Simulation summary

At the DFT-PBE level, Co4GeSi (P-6m2) shows a conventional cell volume of 66.72 Å³ and a number of formula units Z of 1.
According to DFT-PBEsol, Al9Ni (P-6m2, no. 187) has a volume of the conventional unit cell of 154.7 Å³ and a number of formula units Z of 1.
According to DFT-PBEsol, CdHg3S3Te (Pmm2) has a unit cell volume of 176.9 Å³ and a number of formula units Z of 1.
At the SevenNet-l3i5 (machine-learned potential) level, rock-salt AgF (Fm-3m, no. 225) shows a unit cell volume of 126.9 Å³ and a number of atoms in the cell of 8.
At the HSE12 level, HfLu2N3 (P-3m1, no. 164) shows a unit-cell volume (6 atoms) of 75.84 Å³.
According to r²SCAN+rVV10, BaSrScAlPo5 (Cmc21) has a volume of the unit cell (36 atoms) of 1280 Å³.
At the DFT-PBEsol level, wurtzite MgO (P63mc) shows a unit-cell volume of 47.44 Å³, a number of formula units Z of 2 and a volume per atom of 11.86 Å³.
According to DFT-PBEsol, Cs3RbS2 (P-4m2, no. 115) has a cell volume V of 249.6 Å³ and a number of formula units Z of 1.
At the DFT-PBEsol level, AuIn4PdSr2 (Amm2, no. 38) shows a cell volume (16 atoms) of 390.5 Å³ and a volume per atom of 24.41 Å³.
According to r²SCAN+rVV10, Fr2Ag2TiSe4 (C222) has a volume of the conventional unit cell of 556.9 Å³, a number of formula units Z of 2 and a volume per atom of 30.94 Å³.
According to PET-OMat-S (machine-learned potential), F8Ni2Pt (C2/m, no. 12) (remark: not the ground state) has a volume of the unit cell (Z = 2) of 270.5 Å³.
At the DFT (LDA) level, GaS (R3m, no. 160) shows a cell volume V (hexagonal axes, Z = 6) of 246.6 Å³ and a volume per atom of 20.55 Å³.
According to DFT-r2SCAN, Al2O6Ru (P-42_1m, no. 113) has a conventional cell volume of 171.9 Å³ and a number of atoms in the cell of 18.
At the DFT-r2SCAN level, LiMgPdSn (F-43m, no. 216) shows a conventional cell volume (16 atoms) of 269.4 Å³.
At the r²SCAN+D3(BJ) level, SnS2 (Ibam) shows a conventional cell volume of 348.1 Å³ and a number of formula units Z of 4.
According to PET-OMAD-S+D3(BJ) (machine-learned potential), AlGaIn4Se6 (Cm, no. 8) has a unit cell volume (24 atoms) of 621.7 Å³.
According to DFT-r2SCAN, Mg2Si3(BF4)4F12 (P3) has a unit cell volume (37 atoms) of 516.5 Å³ and a volume per atom of 13.96 Å³.
According to DFT (LDA), Li8Ga (I4/mmm) has a unit cell volume (18 atoms) of 306.0 Å³.
At the DFT-PBE level, AuLiS (P4_2/ncm, no. 138) shows a unit cell volume of 230.9 Å³ and a number of formula units Z of 4.
At the PET-MAD-S 1.6 (machine-learned potential) level, AuBa2N (R-3m, no. 166) shows a unit-cell volume (hexagonal axes, 12 atoms) of 337.6 Å³.
At the r²SCAN+rVV10 level, CsCdSb (P4/nmm) shows a conventional cell volume of 215.0 Å³, a number of atoms in the cell of 6 and a volume per atom of 35.84 Å³.
According to PET-MAD-S 1.6 (machine-learned potential), WGaCl6 (F-43m) has a unit cell volume of 889.9 Å³ and a number of formula units Z of 4.
At the DFT-r2SCAN level, ZrTiCu (P4/mmm) shows a conventional cell volume (Z = 2) of 103.4 Å³.
According to DFT-PBE, TaMoO4 (Cmmm) has a cell volume V (Z = 2) of 144.4 Å³.
At the PET-OMat-S+D3(BJ) (machine-learned potential) level, zinc-blende CdS (F-43m, no. 216) shows a volume of the unit cell (8 atoms) of 201.5 Å³ and a volume per atom of 25.19 Å³.
At the DFT-PBEsol level, B4CaMo (P6/mmm, no. 191) shows a volume of the unit cell (6 atoms) of 59.10 Å³.
At the DFT-HSE06 level, Au4Ba2Ga4HfZr (Imm2, no. 44) shows a unit-cell volume of 554.0 Å³ and a number of atoms in the cell of 24.
According to vdW-DF3-opt2, LaMgPdSi2 (F222, no. 22) has a unit cell volume of 383.6 Å³ and a number of atoms in the cell of 20.
According to DFT-HSE06, GeIn2O (I-42d, no. 122) has a conventional cell volume (16 atoms) of 347.5 Å³.
At the r²SCAN-L level, stannite-type CuInS4Zn2 shows a unit cell volume (16 atoms) of 327.2 Å³.
According to DFT-r2SCAN, AlAsO10Y4 (Cc, no. 9) has a unit cell volume (Z = 4) of 897.3 Å³.
According to DFT-r2SCAN, LuPtSn (P-62m, no. 189) has a volume of the conventional unit cell (Z = 3) of 187.7 Å³ and a volume per atom of 20.86 Å³.